First-principles data

Calculations on a 2D sheet of ZnCaAsCl (R-3m) (2 layers thick) with HSE06+D3 (remark: doubtful: the cell may not be fully relaxed) yield a thickness between the outermost atoms of 22.37 Å and an avg. interlayer spacing of 12.59 Å.